Computed values

Sc₂Mn₁₂Si₇ (P6̄, No. 174)
functional: r2SCAN meta-GGA
unscreened plasma frequency: 1.66 eV
Fermi-surface rms average of v_F: 2.08 ×10⁵ m/s
product of electrical resistivity ρ and carrier mean free path λ: 38.9 ×10⁻¹⁶ Ω m²
ħω_p,min: 1.26 eV
highest plasma frequency ω_p in any direction: 2.26 eV
ρλ along the most favorable axis: 21.2 ×10⁻¹⁶ Ω m²